Computed values

[r2SCAN+U and HSE06] CrMgMn3O8 [Cm]: stiffness coefficient c46 = 15.9 GPa
[r2SCAN meta-GGA] Ni4AlGe3 [Cm]: interband ε2 at 3 eV = 11, interband ε2 at 5 eV = 13